La3Au4Sn2 in C2/m | r2SCAN | electric field gradient (EFG) Vzz at tin nuclei: 7.59 ×10²¹ V/m² | quadrupole asymmetry parameter for tin: 0.43
SrCa₂Pd₉ in R-3m, rhombohedral | r2SCAN | electric field gradient (EFG) Vzz at strontium nuclei: 6.06 ×10²¹ V/m² | quadrupole asymmetry parameter for strontium: 0.00 | magnitude of the Sr quadrupole coupling constant: 44.7 MHz | Sr NQR frequency ν_NQR (highest line): 7.45 MHz | electric field gradient (EFG) Vzz at calcium nuclei: 0.57 ×10²¹ V/m² | quadrupole asymmetry parameter for calcium: 0.00
NaSbPo2 in C2/c | r²SCAN+rVV10 | electric field gradient (EFG) Vzz at sodium nuclei: 0.68 ×10²¹ V/m² | quadrupole asymmetry parameter for sodium: 0.04 | magnitude of the Na quadrupole coupling constant: 1.71 MHz | Na NQR frequency ν_NQR (highest line): 0.857 MHz | electric field gradient (EFG) Vzz at antimony nuclei: 11.1 ×10²¹ V/m² | quadrupole asymmetry parameter for antimony: 0.82
BC₉N₂Br₂Cl₅F₂ in P-1, triclinic | r²SCAN+rVV10 | electric field gradient (EFG) Vzz at boron nuclei: -0.24 ×10²¹ V/m² | quadrupole asymmetry parameter for boron: 0.97 | magnitude of the B quadrupole coupling constant: 0.232 MHz | B NQR frequency ν_NQR (highest line): 0.133 MHz
Tl2Cr2GeTe6 in C2/m | r²SCAN+rVV10 | electric field gradient (EFG) Vzz at germanium nuclei: 0.90 ×10²¹ V/m² | quadrupole asymmetry parameter for germanium: 0.22 | magnitude of the Ge quadrupole coupling constant: 4.25 MHz | Ge NQR frequency ν_NQR (highest line): 0.706 MHz
Sr₂ScRhO₆ in Fm-3m, cubic | r2SCAN | electric field gradient (EFG) Vzz at strontium nuclei: 0.00 ×10²¹ V/m² | electric field gradient (EFG) Vzz at scandium nuclei: 0.00 ×10²¹ V/m² | electric field gradient (EFG) Vzz at rhodium nuclei: 0.00 ×10²¹ V/m² | electric field gradient (EFG) Vzz at oxygen nuclei: 6.97 ×10²¹ V/m² | quadrupole asymmetry parameter for oxygen: 0.00 | magnitude of the O quadrupole coupling constant: 4.32 MHz
Mn₅W(PO₄)₆ in P1, triclinic | r²SCAN+U | electric field gradient (EFG) Vzz at tungsten nuclei: -10.8 ×10²¹ V/m² | quadrupole asymmetry parameter for tungsten: 0.66
NbMoRhPt in Pmmm | r2SCAN | electric field gradient (EFG) Vzz at niobium nuclei: -0.87 ×10²¹ V/m² | magnitude of the Nb quadrupole coupling constant: 6.75 MHz | Nb NQR frequency ν_NQR (highest line): 1.12 MHz
BaAgN in C2/m, monoclinic | r²SCAN+rVV10 | electric field gradient (EFG) Vzz at nitrogen nuclei: 1.14 ×10²¹ V/m² | quadrupole asymmetry parameter for nitrogen: 0.58 | magnitude of the N quadrupole coupling constant: 0.562 MHz | N NQR frequency ν_NQR (highest line): 0.504 MHz
Cs3RbCd2H8 in P-3m1 | r2SCAN | electric field gradient (EFG) Vzz at rubidium nuclei: -2.44 ×10²¹ V/m² | quadrupole asymmetry parameter for rubidium: 0.00 | magnitude of the Rb quadrupole coupling constant: 7.87 MHz | Rb NQR frequency ν_NQR (highest line): 3.94 MHz | electric field gradient (EFG) Vzz at cadmium nuclei: -6.54 ×10²¹ V/m² | quadrupole asymmetry parameter for cadmium: 0.00
Ag₂ZnFeF₇ weberite | r²SCAN+U | electric field gradient (EFG) Vzz at zinc nuclei: -3.33 ×10²¹ V/m² | quadrupole asymmetry parameter for zinc: 0.49 | magnitude of the Zn quadrupole coupling constant: 9.82 MHz | Zn NQR frequency ν_NQR (highest line): 2.83 MHz | electric field gradient (EFG) Vzz at iron nuclei: 3.72 ×10²¹ V/m² | quadrupole asymmetry parameter for iron: 0.11
Sr₃PdSn₃Ge₂ in P-62m, hexagonal | r2SCAN | electric field gradient (EFG) Vzz at strontium nuclei: -1.39 ×10²¹ V/m² | quadrupole asymmetry parameter for strontium: 0.75 | magnitude of the Sr quadrupole coupling constant: 10.3 MHz | Sr NQR frequency ν_NQR (highest line): 1.63 MHz | electric field gradient (EFG) Vzz at palladium nuclei: 0.88 ×10²¹ V/m² | quadrupole asymmetry parameter for palladium: 0.00
Cs₂(OH)Br in P2₁/m, monoclinic | r²SCAN+rVV10 | electric field gradient (EFG) Vzz at oxygen nuclei: 14.4 ×10²¹ V/m² | quadrupole asymmetry parameter for oxygen: 0.05 | magnitude of the O quadrupole coupling constant: 8.94 MHz | O NQR frequency ν_NQR (highest line): 2.68 MHz | electric field gradient (EFG) Vzz at hydrogen nuclei: 4.58 ×10²¹ V/m² | quadrupole asymmetry parameter for hydrogen: 0.00
CsRb₂HTe in P4/mmm, tetragonal | r²SCAN+rVV10 | electric field gradient (EFG) Vzz at tellurium nuclei: 6.37 ×10²¹ V/m² | quadrupole asymmetry parameter for tellurium: 0.00
Ba₂NiNpS₅ in Cmc2₁, orthorhombic | r²SCAN+rVV10 | electric field gradient (EFG) Vzz at nickel nuclei: 6.31 ×10²¹ V/m² | quadrupole asymmetry parameter for nickel: 0.18 | magnitude of the Ni quadrupole coupling constant: 24.7 MHz | Ni NQR frequency ν_NQR (highest line): 12.4 MHz
C10H11FeN4O3S in P-1 | r²SCAN+rVV10 | electric field gradient (EFG) Vzz at iron nuclei: 4.50 ×10²¹ V/m² | quadrupole asymmetry parameter for iron: 1 | electric field gradient (EFG) Vzz at sulfur nuclei: 20.1 ×10²¹ V/m² | quadrupole asymmetry parameter for sulfur: 0.84 | magnitude of the S quadrupole coupling constant: 33.8 MHz | S NQR frequency ν_NQR (highest line): 18.8 MHz
BaAl₁₁ in I4₁/amd, tetragonal | r2SCAN | electric field gradient (EFG) Vzz at barium nuclei: 1.45 ×10²¹ V/m² | quadrupole asymmetry parameter for barium: 0.00 | magnitude of the Ba quadrupole coupling constant: 8.25 MHz | Ba NQR frequency ν_NQR (highest line): 4.12 MHz
Tl₅AgI₄Br₂ in Amm2, orthorhombic | r²SCAN+rVV10 | electric field gradient (EFG) Vzz at silver nuclei: -3.04 ×10²¹ V/m² | quadrupole asymmetry parameter for silver: 0.10 | electric field gradient (EFG) Vzz at bromine nuclei: -5.86 ×10²¹ V/m² | quadrupole asymmetry parameter for bromine: 0.31 | magnitude of the Br quadrupole coupling constant: 43.7 MHz | Br NQR frequency ν_NQR (highest line): 22.2 MHz
Ti₂GaN in R3m, rhombohedral | r2SCAN | electric field gradient (EFG) Vzz at gallium nuclei: -14.2 ×10²¹ V/m² | quadrupole asymmetry parameter for gallium: 0.00 | magnitude of the Ga quadrupole coupling constant: 58.7 MHz | Ga NQR frequency ν_NQR (highest line): 29.3 MHz | electric field gradient (EFG) Vzz at nitrogen nuclei: 0.21 ×10²¹ V/m² | quadrupole asymmetry parameter for nitrogen: 0.00
Pd15Sn4Te in P4/mmm | r2SCAN | electric field gradient (EFG) Vzz at tellurium nuclei: 13.9 ×10²¹ V/m² | quadrupole asymmetry parameter for tellurium: 0.00
ordered Sr₃In₀.₅Ga₀.₅ in I4/mmm, tetragonal | r2SCAN | electric field gradient (EFG) Vzz at gallium nuclei: -2.21 ×10²¹ V/m² | quadrupole asymmetry parameter for gallium: 0.00
La3FeAg in C2/m | r2SCAN | electric field gradient (EFG) Vzz at iron nuclei: 6.18 ×10²¹ V/m² | quadrupole asymmetry parameter for iron: 0.35 | electric field gradient (EFG) Vzz at silver nuclei: -9.22 ×10²¹ V/m² | quadrupole asymmetry parameter for silver: 0.01
alpha-Bi(SeO₃)Cl | r2SCAN | electric field gradient (EFG) Vzz at chlorine nuclei: -7.59 ×10²¹ V/m² | quadrupole asymmetry parameter for chlorine: 0.90 | magnitude of the Cl quadrupole coupling constant: 15.0 MHz | Cl NQR frequency ν_NQR (highest line): 8.44 MHz
Ba₈Pd₂In in C2/m, monoclinic | r2SCAN | electric field gradient (EFG) Vzz at palladium nuclei: -8.54 ×10²¹ V/m² | quadrupole asymmetry parameter for palladium: 0.09 | magnitude of the Pd quadrupole coupling constant: 136 MHz | Pd NQR frequency ν_NQR (highest line): 40.8 MHz | electric field gradient (EFG) Vzz at indium nuclei: -3.65 ×10²¹ V/m² | quadrupole asymmetry parameter for indium: 0.24